Within PBEsol+DMFT, HfPd2Al (P4/mmm) is found to have a long-time d-shell moment in the paramagnet (maximum over sites) of 0.016 Bohr magnetons, a largest unscreened (instantaneous) d-shell local moment of 0.738 Bohr magnetons and a quasiparticle mass enhancement factor m*/mb of 1.008. Within r²SCAN+rVV10, β-silver mercury iodide is found to have a silver phonon band centre of 68 cm^-1, a mercury phonon band centre of 59 cm^-1 and an iodine phonon band centre of 82 cm^-1. Within r2SCAN meta-GGA, ZrHf2C2 (R-3m) is found to have a volume-normalised absorption cross-section of a small spherical particle in water over 400–700 nm of 14 μm²/μm³ and a volume-normalised absorption cross-section of a small spherical particle in water over 700–1350 nm of 7.7 μm²/μm³. a film of CoSi(100) on LiI(100) was studied in r²SCAN+rVV10, where its minimum interfacial distance equals 2.67 Å and its potential step due to the interface dipole equals 1.40 eV. In experiments on TmAs (Fm-3m), a = 5.719 Å (NaCl structure). NaCl-type thulium arsenide was studied in BEEF-vdW, where its lattice parameter a equals 5.756 Å. Within r2SCAN meta-GGA, the tetragonal pentamolybdenum trisilicide (301) surface is found to have a surface energy of 2.64 J/m^2. Within r²SCAN + spin-orbit coupling, electrons as charge carriers in lanarkite-type Pb2O5Se is found to have a 900 K Seebeck coefficient when doped to 1e+18 carriers per cubic centimeter of -622 μV/K, a 900 K Seebeck coefficient when doped to 1e+19 carriers per cubic centimeter of -424 μV/K, a 900 K Seebeck coefficient when doped to 1e+20 carriers per cubic centimeter of -232 μV/K and a 900 K Seebeck coefficient when doped to 1e+21 carriers per cubic centimeter of -79 μV/K. La4PTeSe2 (P2/m) was studied in r²SCAN+rVV10, where its volume per atom equals 29.4 Å^3/atom. Sn4Fe6ScGe2 (P6/mmm) was studied in DFT (PBEsol), where its resistivity ρ at 300 K equals 160.0 micro-ohm cm. Sb2Te2S (R-3m) was studied in HSE06 hybrid DFT, where its HSE06 electron DOS mass equals 0.47 mₑ, its electron complexity factor (HSE06) equals 3.9, its HSE06 electron effective mass along the lightest direction equals 0.14 mₑ, its me* (HSE06, heaviest direction) equals 0.59 mₑ, its smallest HSE06 direct gap between the first and second conduction bands near the band edge equals 0.38 eV and its assured n-type complexity factor calculated with the HSE06 hybrid functional equals 3.9. Within PET-OMat-S (machine-learned potential), Cu6NiRh (P4/mmm) is found to have a lowest optical phonon frequency at Γ (imaginary shown as negative) of 116.1 cm^-1. TiLa3O4Cl5 (Pnma) ((100)-plane biaxial strain: -1%) was studied in DFT (PBEsol), where its electron band mass equals 2.15 mₑ. PtNi2Ge (I4/mcm) was studied in r2SCAN meta-GGA, where its Ni 3d partial density of states at the Fermi level per eV per Ni atom equals 0.50, its Pt 5d partial density of states at the Fermi level per eV per Pt atom equals 0.27, its Ge 4s partial density of states at the Fermi level per eV per Ge atom equals 0.015 and its Ge 4p partial density of states at the Fermi level per eV per Ge atom equals 0.092. Within r²SCAN with HSE06 band edges, the point defect Zr_Lu in BiLuO3 (C2/c) (4c site (0.25, 0.25, 0)) is found to have a number of unpaired spins in charge state +1 of 0.00, a number of unpaired spins in charge state 0 of 1 and a number of unpaired spins in charge state -1 of 0.00. Within r2SCAN meta-GGA, Pr3Sn5 (Cmcm) is found to have a ΔEf of -0.73 eV/atom. The point defect V_Si in orthorhombic inverse perovskite Ca3SiO (Pnma) (at the chemical potential limit most favorable to the defect) was studied in r²SCAN with HSE06 band edges (remark: further charges may be stable), where its energy of formation for net charge +3 with the electron chemical potential at the VBM equals 0.91 eV, its energy of formation for net charge +2 with the electron chemical potential at the VBM equals 0.53 eV, its energy of formation for net charge +1 with the electron chemical potential at the VBM equals 1.13 eV and its energy of formation for net charge 0 with the electron chemical potential at the VBM equals 1.75 eV.